Simulation summary

crystal & symmetry & case & functional & remark & result & expt. \\
\hline
HgS & No. 180 & - & DFT-PBE & - & heat of formation -0.05 eV/atom & HgS (P3121): formation enthalpy -58.2 kJ/mol, or -0.302 eV/atom (298 K, red form) \\
NiP$_3$Si$_4$ & No. 25 & - & PBEsol, at 300 K with vibrations & - & vibrationally corrected PBEsol equilibrium volume at 300 K 17.86 Å^3/atom & - \\
Co$_2$O$_{13}$V$_4$ & No. 12 & - & r2SCAN+U & - & mean atomic volume 12.5 Å^3/atom & - \\
CaInSeBr3 & P3m1 & - & r2SCAN+rVV10, averaged at 300 K & - & average hole effective mass 3.69 m_e & - \\
KTlO & R3m & - & r2SCAN+rVV10 & without LO-TO splitting & highest optical phonon frequency at Γ 365 cm^-1 & - \\
CdI$_4$Zn & No. 6 & - & r2SCAN+rVV10 & - & magnetic moment 0.00 Bohr magnetons per atom & - \\
Ga$_2$InP$_3$(100) surface & No. 119 & 7.9 Å film & HSE06@PBE & - & calculated E$_g$ 1.80 eV & - \\
RuNi & P4/mmm & - & DFT-r2SCAN & doubtful & mean Fermi velocity ⟨v$_F$⟩ 4.039 10⁵ m/s & - \\
CNb & No. 63 & - & DFT-PBEsol & - & N(E) within ~0.2 eV of E$_F$ 0.356 states/eV per atom; mean Fermi velocity ⟨v$_F$⟩ 5.579 10⁵ m/s; direction-averaged Drude plasma frequency 5.313 eV; mean ρ$_0$ × λ over crystal directions 11.43 10⁻¹⁶ Ω m² & - \\
Mo$_2$S$_6$W & No. 8 & two-dimensional crystal, 1 layer & CHGNet 0.3.0+D3(BJ) (machine-learned potential) & - & cleaving energy 0.47 J m⁻² & - \\
CdCsCu$_3$F$_{12}$ & No. 166 & - & DFT-HSE06 & - & magnetic moment 0.00 Bohr magnetons per atom & - \\
GaHYbZn & No. 129 & - & DFT-PBE & - & magnetic moment 0.00 Bohr magnetons per atom & - \\